r2SCAN gives a statistically disordered mixed crystal of Cu₁.₉₁₇Ag₁.₀₈₃PSe₄ (space group Pmn2₁, #31) a mean nearest neighbour distances (Cu–Se) of 2.42 Å and a mean nearest neighbour distances (Ag–Se) of 2.64 Å.
r2SCAN predicts that a random alloy of ZnGaRhO4 (space group Fd-3m) has a mean nearest neighbour distances (Ga–O) of 1.99 Å and a mean nearest neighbour distances (Rh–O) of 2.04 Å.
r2SCAN predicts that a random alloy of ZnSe0.891S0.109 (space group F-43m) has a mean nearest neighbour distances (Zn–Se) of 2.45 Å and a mean nearest neighbour distances (Zn–S) of 2.36 Å.
r2SCAN+rVV10 predicts that a statistically disordered mixed crystal of MoSe₀.₂₃₃Te₁.₇₆₇ (space group P6₃/mmc, #194) has a mean nearest neighbour distances (Mo–Se) of 2.54 Å and a mean nearest neighbour distances (Mo–Te) of 2.72 Å.
r2SCAN predicts that a random alloy of Sc3.75As0.25C3 (space group I-43d) has a mean nearest neighbour distances (Sc–C) of 2.26 Å and a mean nearest neighbour distances (As–C) of 2.03 Å.
r2SCAN gives a random alloy of YNb0.35Ta0.65O4 (space group C2/c) a mean nearest neighbour distances (Nb–O) of 1.89 Å and a mean nearest neighbour distances (Ta–O) of 1.90 Å.
r2SCAN predicts that a statistically disordered mixed crystal of Pd₂Ge₀.₄₇₆As₀.₅₂₄ (space group P6̄2m, #189) has a mean nearest neighbour distances (Pd–Ge) of 2.61 Å and a mean nearest neighbour distances (Pd–As) of 2.62 Å.